DFT results

At the r2SCAN with HSE06 band edges level, Cl on O's site in Ga2GeO5 [Cmcm] (site 8f at 0 0.05 0.62, in the growth that favours it most) (remark: further charges may be stable) shows a formation energy with the Fermi level at midgap of 1.33 eV.
At the r2SCAN with HSE06 band edges level, a N dopant on an O site in F1 Mo1 O4 Tm1 [C2/m] (Wyckoff position 8j (0.21, 0.31, 0.16), chemical potential limit giving the lowest defect formation energy) shows a formation energy with the Fermi level at midgap of 3.51 eV.
At the r2SCAN with HSE06 band edges level, a N dopant on a S site in B1 S3 Tl3 [P2$_{1}$/m] (lattice site 2e (0.33, 0.25, 0.57), growth environment where the defect forms most readily) shows a formation energy with the Fermi level at midgap of 3.22 eV.
According to r2SCAN with HSE06 band edges, a N dopant on an O site in rutile tin dioxide (in the growth regime where the defect forms most readily) (remark: further charges may be stable) has a formation energy with the Fermi level at midgap of 2.72 eV.